CaCoIr2Ga4 [R-3m]; r²SCAN; total spin moment per formula unit: 0.00 μB
Mg3Al4As6S8Br2 [P-3m1]; r2SCAN+rVV10; magnetic moment per formula unit: 0.00 μB
Fe5O4F4 [R3m]; r2SCAN+U; total magnetic moment: 12.00 μB/formula unit
RhSeI [P63mc]; rev-vdW-DF2; magnetic moment: 0.00 μB/formula unit
NiCu4P2 [Pbcm]; r2SCAN+rVV10; total spin moment: 0.00 μB per formula unit
Co2FeAl [Fm-3m]; GGA-PBEsol; net moment per formula unit: 4.93 μB
La4Al2S [C2/m]; r²SCAN; total spin moment: 0.96 μB/formula unit
Pd5TlP3 [Cmcm]; r²SCAN; net moment per formula unit: 0.00 μB
Ta2W6CoAl [Cmmm]; r²SCAN; magnetic moment: 0.00 μB per formula unit
Ti3PbB [Pm-3m]; r²SCAN (remark: the magnetic order is undecided); magnetic moment: 0.00 μB/formula unit
Cs2MnF2Cl4 [I4/mmm]; GAM (remark: other calculations of this phase find no net moment); net moment: 3.00 μB per formula unit
SrIrAl [P4/nmm]; r2SCAN+rVV10; net moment: 0.00 μB per formula unit
KSr2Si2PN6 [P21/c]; GGA-PBEsol; magnetic moment: 0.00 μB per formula unit
MnScCl6 [C2]; r2SCAN+U+rVV10; net moment: 4.0 μB/formula unit
Au2ZnAl2 [Pmmn]; r²SCAN; total spin moment per formula unit: 0.00 μB
RbCaBr3 [Pnma]; r2SCAN+rVV10; magnetic moment: 0.00 μB/formula unit